Calculated properties

SOGGA11 gives Cu4Co4Pt2MnNi (I4/mmm, no. 139) a formation energy of 0.01 eV per atom.
r2SCAN predicts that NbIrGe (Pnma, no. 62) has a calculated density of 12.70 g/cm3, a signed distance to the hull of all other phases (positive above) of 141 meV atom⁻¹, a cohesive energy of the solid of 6.38 eV per atom and a DOS at EF of 0.20 per eV per atom.
r2SCAN+U gives Ni6OF11 (P1, no. 1) a hole effective mass along [100] of 4.5 mₑ and a m* of holes at 2° from the c-axis of 32 mₑ.
MACE-MPA-0 (machine-learned potential) predicts that the (001) surface of CoAl12 (Im-3) (7.4 Å film) has a surface energy σ of 0.96 J m⁻².
optB88-vdW gives the (010) surface plane of FeIr4Rh3 (C2/m, no. 12) (film 4.0 angstroms in thickness) a work function of 4.54 eV.
r2SCAN gives a N_O-H_i pair in quartz (silicon dioxide) (P3_221, no. 154) (remark: N_O–H_i(-2) is lower with its parts further apart) a pairing energy for (N_O–H_i)′′ formed from N_O′ + H_i′ (energy released on pairing) of -0.93 eV.
r2SCAN+rVV10 gives Ca3AsP (P2_1/c, no. 14) a B/G ratio of 1.70, a longitudinal acoustic velocity of 5.32 km s⁻¹, a shear sound velocity of 3.05 km s⁻¹, an average sound velocity of 3.39 km s⁻¹, a Debye temperature θD of 339 K and a minimum lattice thermal conductivity κ_min of 0.72 W/mK.
r2SCAN predicts that mercury(II) tungstate (HgWO4) (C2/c, no. 15) (temp. 600 K) has a third- to second-order force ratio F3/F2 in percent at classical thermal displacements of 21, a percent of heat-carrying phonon scattering due to four-phonon processes of 26 and an off-diagonal contribution to lattice thermal conductivity in percent of 20.
r2SCAN predicts that Sc5MgCo4 (P4/mmm, no. 123) has a magnetic moment on the magnesium atom of 0.04 Bohr magnetons.
HSE06 gives SrAu2GeSe4 (I222, no. 23) a calculated electronic band gap of 1.14 eV.
r2SCAN predicts that tin(II) tetraborate (SnB4O7) (Pmn2_1, no. 31) has a refractive index for polarisation parallel to the a-axis of 1.947, a refractive index for light polarized along the b axis of 1.938 and a refractive index nc (E ∥ c) of 1.921.
GFN1-xTB (tight binding) predicts that PbSi5C6 (Pmm2, no. 25) has a calculated minimum direct band gap of 1.958 eV.
r2SCAN gives zircon scandium orthovanadate (temp. 300 K) a κ_lat of 3.9 W/mK, an isotopically pure lattice thermal conductivity of 3.9 W/mK, a lattice thermal conductivity at a grain size of 100 nm of 3.5 W/mK, a lattice thermal diffusivity of 1.5 mm²/s, a CV/V of 2.59 MJ/(m³ K) and an anharmonic phonon linewidth as a percentage of phonon frequency (weighted by heat capacity) of 4.0.
r2SCAN gives Sm2O2(CN2) (P-3m1, no. 164) a Froehlich coupling parameter of the electron polaron of 2.29, a polaronic binding energy of a conduction electron of 146 meV, a polaron effective mass m*p (electron) of 1.3 mₑ, a Frohlich coupling strength for holes of 5.32, a hole polaron stabilization energy of 354 meV and a polaronic hole mass of 21 mₑ.
r2SCAN gives Heusler ScNi2Sn a superconducting energy gap of 0.13 meV, a relative spread of the superconducting gap of 69 %, a superconducting London penetration depth of 61 nm, a SC coherence length (ξ) of 440 nm, an electronic specific heat coefficient γ including electron-phonon enhancement of 7.6 mJ/(K² mol of formula units) and a total density of states at EF (spin up + spin down) of 0.54 per eV per atom.
r2SCAN + spin-orbit coupling gives mobile holes (h⁺) in Zn2SnSiP4 (I-4, no. 82) a Seebeck coefficient at 900 K and a carrier concentration of 1e+18 cm⁻³ of 706 μV/K, a Seebeck coefficient at 900 K and a carrier concentration of 1e+19 cm⁻³ of 508 μV/K, a Seebeck coefficient at 900 K and a carrier concentration of 1e+20 cm⁻³ of 313 μV/K and a Seebeck coefficient at 900 K and a carrier concentration of 1e+21 cm⁻³ of 135 μV/K.
PBEsol predicts that uranium dodecaboride (UB12) (Fm-3m, no. 225) has a formation energy of -0.27 eV per atom. Measurements on it find a formation enthalpy of -103.5 kcal/mol, or -0.3452 eV/atom (298 K).
PBEsol predicts that Al4BAs5 (I-4m2) has a calculated minimum direct band gap of 0.826 eV.
r2SCAN+rVV10 gives Rb8SnO6 (P63cm) an average Rb Bader charge of 0.79 e, an average Sn Bader charge of 2.24 e and an average O Bader charge of -1.42 e.
r2SCAN predicts that TiTa3 (Fm-3m, no. 225) (remark: metallic, and in good metals electrons carry most of the heat) has a B/G ratio of 3.80, a longitudinal acoustic velocity of 4.07 km s⁻¹, a shear sound velocity of 1.80 km s⁻¹, an average sound velocity of 2.03 km s⁻¹, a Debye temperature θD of 231 K and a minimum lattice thermal conductivity κ_min of 0.62 W/mK.
r2SCAN predicts that Zr3Ir2PdZnAl2 (Amm2, no. 38) has an elastic stiffness constant C11 of 177 GPa, an elastic stiffness constant C12 of 148 GPa, an elastic stiffness constant C13 of 145 GPa, an elastic stiffness constant C22 of 243 GPa, an elastic stiffness constant C23 of 112 GPa and an elastic stiffness constant C33 of 249 GPa.
r2SCAN gives Sr3CdTa2O9 (C2, no. 5) a per-atom electron population of the occupied Cd(4d) states of 9.9, a barycentre of the filled part of the Cd 4d band referenced to the valence band edge Ev of -6.13 eV, a per-atom electron population of the occupied Ta(5d) states of 2.4, a barycentre of the filled part of the Ta 5d band referenced to the valence band edge Ev of -3.44 eV, a per-atom electron population of the occupied O(2p) states of 5.1 and a barycentre of the filled part of the O 2p band referenced to the valence band edge Ev of -1.99 eV.
r2SCAN with HSE06 band edges gives Sr on Ga's site in zinc-blende GaAs (F-43m) (in the growth that favours it most) a defect formation energy at mid-gap of 2.76 eV.
r2SCAN predicts that ErPdSn (Pnma, no. 62) has a ⟨V_Bader⟩(Er) of 16.6 Å³, a ⟨V_Bader⟩(Pd) of 23.5 Å³ and a ⟨V_Bader⟩(Sn) of 24.4 Å³.
HSE06 predicts that K3CeBr7 (Cm, no. 8) has a calculated smallest valence-to-conduction band separation at the same k-point of 1.54 eV and a calculated electronic band gap Eg with SOC included of 1.45 eV.
r2SCAN+rVV10 shifted to the HSE06 gap gives In2AlCrTe6 (C2/c, no. 15) a calculated E_onset − Eg of 0.23 eV, a direct absorption edge (α = 10 μm⁻¹) of 1.39 eV, an absorption coefficient at 589 nm from direct transitions of 26 per μm and an ideal solar cell efficiency for a 0.5 μm thick absorber with direct absorption only of 17.3 %.
r2SCAN+rVV10 predicts that BaZnSb2 (Pnma, no. 62) has an ε1 at 633 nm of 7.7 and an imaginary permittivity ε″ at 633 nm of 12.
rVV10 predicts that Sn3TeSe5 (R3, no. 146) (biaxial ε∥ = +1.5%, (0001) plane) has a frequency of the lowest Γ-point optical mode (negative values denote imaginary frequencies) of 49.37 cm-1.
r2SCAN gives SrCaNi4Ge2 (P-6m2, no. 187) a principal component of the electric field gradient at the strontium site of -9.72 ×10²¹ V/m², an asymmetry parameter η of the Sr EFG tensor of 0.00, a magnitude of e²qQ/h at the Sr site of 71.7 MHz, a position of the highest-frequency peak in the strontium NQR spectrum of 12.0 MHz, a principal component of the electric field gradient at the calcium site of -3.58 ×10²¹ V/m² and an asymmetry parameter η of the Ca EFG tensor of 0.00.
r2SCAN+rVV10 gives SiOSe (Cmc2_1, no. 36) (treated as non-magnetic) a volume per atom of 20.2 A^3/atom.
HSE06+D3 gives chalcopyrite LISe (I-42d, no. 122) a volume per atom of 24.7 A^3/atom.
r2SCAN+rVV10 predicts that α-calcium pentafluoroaluminate has a G-modulus of 40 GPa and a Young's modulus E of 104 GPa.